crystal	symmetry	functional	remark	result
hexagonal Ti2PtPdGa2	No. 187	r2SCAN meta-GGA	-	volume of the unit cell (6 atoms) 90.97 Å³
orthorhombic Zr3B4	No. 71	GGA-PBEsol	-	volume of the unit cell (Z = 2) 165.9 Å³
triclinic Ti8Sb6Se9S16	No. 1	r2SCAN+rVV10	-	volume of the unit cell 1837 Å³; number of formula units Z 2
VPtGa	F-43m	SCAN	-	volume of the unit cell (Z = 4) 195.2 Å³; volume per atom 16.26 Å³
hexagonal GeSi4C7	No. 174	PBE+D3(BJ)	-	volume of the unit cell 155.3 Å³; number of atoms in the cell 12; volume per atom 12.94 Å³
Pd3HgCd3Sn	Pm	SevenNet-l3i5 (machine-learned potential)	-	volume of the unit cell 152.6 Å³; number of atoms in the cell 8
orthorhombic Ni5Si	No. 59	r2SCAN meta-GGA	-	volume of the unit cell (12 atoms) 125.3 Å³
Ti2NiPt2CuZn2	P-4m2	r2SCAN meta-GGA	-	volume of the unit cell (Z = 1) 111.4 Å³; volume per atom 13.93 Å³
monoclinic In4PAsSb2	No. 5	r2SCAN meta-GGA	-	volume of the unit cell (32 atoms) 990.5 Å³; volume per atom 30.95 Å³
L12 Pt3In	No. 221	MS2	-	volume of the unit cell (4 atoms) 63.19 Å³; volume per atom 15.80 Å³
monoclinic Pt2Au	No. 15	GGA-PBEsol	-	volume of the unit cell (Z = 4) 187.8 Å³
orthorhombic Sr4TaVO8	No. 65	r2SCAN+U	-	volume of the unit cell 394.2 Å³; number of formula units Z 2
rhombohedral BiInF6	No. 148	GGA-PBEsol	doubtful: it relaxed to a cell whose proportions differ from the given one's by over 8%	volume of the unit cell (hexagonal axes) 427.2 Å³; number of atoms in the cell 24
HfZrSiTa	Pm	rev-vdW-DF2	-	volume of the unit cell (8 atoms) 153.1 Å³
Na2ThAs2	Pnma	r2SCAN meta-GGA	-	volume of the unit cell 516.4 Å³; number of formula units Z 4
orthorhombic TaNbFe	No. 69	GGA-PBEsol	-	volume of the unit cell (Z = 8) 364.9 Å³